DFT results

compound	space group	theory	result
RhFeZr<sub>2</sub>	P4/mmm	DFT-PBEsol	unit cell volume 65.41 Å³; number of formula units Z 1; volume per atom 16.35 Å³
CoCrBr<sub>4</sub>	Cmmm	DFT-PBEsol	cell volume 270.0 Å³; number of atoms in the cell 12; volume per atom 22.50 Å³
Sb2Se3	P21/m	hybrid DFT (HSE06)	cell volume V 299.4 Å³; number of formula units Z 2
Sn<sub>2</sub>PbSe<sub>3</sub>	P-3m1	vdW-DF2	unit cell volume (6 atoms) 195.4 Å³
Ga4AsP2Bi	P-42m	PET-OMat-S+D3(BJ) (machine-learned potential)	volume of the unit cell 188.6 Å³; number of formula units Z 1; volume per atom 23.58 Å³
MoNbSi	P-62m	DFT (r2SCAN)	volume of the unit cell 138.3 Å³; number of atoms in the cell 9; volume per atom 15.37 Å³
LiGeI<sub>3</sub>	Imm2	r2SCAN+rVV10	cell volume V (10 atoms) 321.5 Å³; volume per atom 32.15 Å³
Rh<sub>3</sub>AlBe<sub>2</sub>	P-3m1	DFT-PBEsol	unit cell volume 68.44 Å³; number of atoms in the cell 6